Calculated properties

We ran r²SCAN on CaTiIr2 (P4/mmm) and found that its Ca 3d contribution to N(EF) in states per eV per Ca atom is 0.18, its Ti 3d contribution to N(EF) in states per eV per Ti atom is 0.31 and its Ir 5d contribution to N(EF) in states per eV per Ir atom is 0.25.